Computed values

According to r²SCAN, Zr2WRu5B2 (No. 127) has a mean Bader basin volume (Zr) of 12.3 Å³, a mean Bader basin volume (W) of 14.5 Å³, a mean Bader basin volume (Ru) of 16.3 Å³ and a mean Bader basin volume (B) of 7.9 Å³.

At the r²SCAN level, LiTa2Ru3 (No. 123) shows a mean Bader basin volume (Li) of 2.9 Å³, a mean Bader basin volume (Ta) of 13.1 Å³ and a mean Bader basin volume (Ru) of 19.7 Å³.

At the r²SCAN level, MoCoAs (No. 62) shows a mean Bader basin volume (Mo) of 14.2 Å³, a mean Bader basin volume (Co) of 10.8 Å³ and a mean Bader basin volume (As) of 14.8 Å³.

According to r2SCAN+rVV10, K2TiS3 (No. 15) has a mean Bader basin volume (K) of 21.7 Å³, a mean Bader basin volume (Ti) of 9.6 Å³ and a mean Bader basin volume (S) of 34.2 Å³.

At the r²SCAN level, NbRu3Al2 (No. 123) shows a mean Bader basin volume (Nb) of 12.0 Å³, a mean Bader basin volume (Ru) of 20.6 Å³ and a mean Bader basin volume (Al) of 5.7 Å³.

According to r²SCAN, Ti4InSnN2 (No. 187) has a mean Bader basin volume (Ti) of 10.2 Å³, a mean Bader basin volume (In) of 24.8 Å³, a mean Bader basin volume (Sn) of 24.7 Å³ and a mean Bader basin volume (N) of 12.0 Å³.

At the r2SCAN+rVV10 level, RaGa2SiSe6 (No. 1) shows a mean Bader basin volume (Ra) of 32.7 Å³, a mean Bader basin volume (Ga) of 14.2 Å³, a mean Bader basin volume (Si) of 8.3 Å³ and a mean Bader basin volume (Se) of 32.8 Å³.

At the r²SCAN level, NiRu4Ir5 (No. 123) shows a mean Bader basin volume (Ni) of 9.9 Å³, a mean Bader basin volume (Ru) of 12.7 Å³ and a mean Bader basin volume (Ir) of 15.0 Å³.

According to r²SCAN, BaNiSi (No. 64) has a mean Bader basin volume (Ba) of 28.4 Å³, a mean Bader basin volume (Ni) of 20.1 Å³ and a mean Bader basin volume (Si) of 24.3 Å³.

According to r²SCAN, Mg4Ga5 (No. 12) has a mean Bader basin volume (Mg) of 7.3 Å³ and a mean Bader basin volume (Ga) of 28.5 Å³.

At the r²SCAN level, LaAu8Al4 (No. 139) shows a mean Bader basin volume (La) of 19.8 Å³, a mean Bader basin volume (Au) of 23.0 Å³ and a mean Bader basin volume (Al) of 7.6 Å³.

At the r2SCAN+rVV10 level, C15H15BF4N2 (No. 4) shows a mean Bader basin volume (C) of 10.2 Å³, a mean Bader basin volume (H) of 5.8 Å³, a mean Bader basin volume (B) of 1.0 Å³, a mean Bader basin volume (N) of 11.3 Å³ and a mean Bader basin volume (F) of 15.9 Å³.